Calculated properties

crystal  space group  method  remark  N(E) within ~0.4 eV of EF [states/eV per atom]
TiSe2 (titanium diselenide)  Pbcn, no. 60  GFN1-xTB (tight binding)  doubtful: it relaxed to a cell whose proportions differ from the given one's by over 8%  1.704
WTa3C4  C2/c, no. 15  r2SCAN meta-GGA  -  0.299